formula & symmetry & case & functional & remark & result \\
\hline
Ti$_5$Si$_3$C & P6$_3$/mcm, No. 193 & - & DFT (r2SCAN) & - & mass per unit volume 4.50 g cm⁻³; energy above the convex hull of competing phases -9 meV per atom; cohesive energy E$_c$ 5.87 eV atom⁻¹; total DOS at the Fermi energy 0.56 per eV per atom \\
ZnZrO3 & I4/mcm & - & DFT (r2SCAN) & - & formation enthalpy -2.5 eV atom⁻¹ \\
CoMn$_2$TiO$_6$ & R3, No. 146 & at a temperature of 600 K & r2SCAN+U & - & cutoff frequency for 50% of the phonon heat transport 79 cm^-1; cutoff frequency for 90% of the phonon heat transport 205 cm^-1 \\
TiMnO3 & R3c & -2.4% biaxial strain in the (0001) plane & DFT-PBEsol & - & net magnetization 0.0 μB/atom \\
Ti4CrAl3 & P4/mmm & - & DFT (r2SCAN) & - & incompressibility 124 GPa \\
FeNi & C2/m, No. 12 & - & DFT (r2SCAN) & - & d ln M/d ln V 0.50; hydrostatic bulk modulus 190 GPa \\
ordered V$_3$Sn$_{0.5}$Ge$_{0.5}$ & Pm$\bar{3}$, No. 200 & - & SevenNet-0 (machine-learned potential) & - & minimum optical phonon frequency ω$_{min}$ at the Γ point (imaginary modes negative) 105.3 cm^-1 \\
RhAs on SiGe(001) & - & - & DFT (r2SCAN) & - & specific interface energy γ$_i$ 0.11 J/m² \\
SnS2O8 & C2/m & at 2 GPa & rev-vdW-DF2 & doubtful & directionally averaged hole effective mass (harmonic mean) 5.488 m_0 \\
rhombohedral RbLuO$_2$(10$\bar{1}$4) with a cubic LuRh$_2$(110) overlayer & - & - & r2SCAN+rVV10 with HSE06 band edges & this method failed a lab check: a barrier's change between two metals on one substrate & electron Schottky barrier 2.13 eV; hole Schottky barrier 3.04 eV \\
Hf$_3$SSe$_3$Te$_2$ & Cm, No. 8 & ε$_{biax}$ = +1.6% in the (100) plane, all other strains zero & r2SCAN+D3(BJ) & - & calculated electronic band gap 0.4 eV \\
La2CS & R-3m & - & DFT (r2SCAN) & - & spectral reflectance R(λ) at 450 nm 24 %; spectral reflectance R(λ) at 550 nm 23 %; spectral reflectance R(λ) at 633 nm 27 %; spectral reflectance R(λ) at 650 nm 28 % \\
In$_4$GeSb$_2$Te & I$\bar{4}$2m, No. 121 & - & HSE06 + spin-orbit coupling & - & thermopower of the undoped material at room temperature assuming DOS-proportional scattering -347 μV K⁻¹; thermopower of the undoped material at 600 K assuming DOS-proportional scattering -158 μV K⁻¹; thermopower of the undoped material at 900 K assuming DOS-proportional scattering -105 μV K⁻¹ \\
ThAgPO & P4/nmm, No. 129 & - & r2SCAN + spin-orbit coupling & The undoped crystal's own electrons and holes change the coefficient by 10 μV/K or more up to 10¹⁸ per cm³ at 300 K, up to 10¹⁹ at 600 K and up to 10¹⁹ at 900 K, and the second set's often at heavier doping and lower temperature too. Those values hang on the gap, and on giving electrons and holes the same relaxation time. r2SCAN usually makes a gap too narrow. HSE06 gives these bands a gap of 0.30 eV & relaxation-time-normalized electrical conductivity of the undoped crystal at room temperature 0.14 ×10¹⁸ per Ω m s; relaxation-time-normalized electrical conductivity of the undoped crystal at 600 K 0.84 ×10¹⁸ per Ω m s; relaxation-time-normalized electrical conductivity of the undoped crystal at 900 K 2.0 ×10¹⁸ per Ω m s \\
NbV3Ru6 & P21/m & - & DFT (r2SCAN) & - & electric field gradient V$_{zz}$ at Nb 2.39 ×10²¹ V/m²; Nb quadrupolar asymmetry parameter η$_Q$ 0.67; unsigned quadrupole coupling constant (QCC) of Nb 18.5 MHz; maximum niobium nuclear quadrupole resonance (NQR) frequency 2.96 MHz \\
ScIn$_2$GaN$_4$ & C2/m, No. 12 & +1.5% isotropic strain within the (010) plane & DFT (LDA) & - & calculated electronic band gap 0.7 eV \\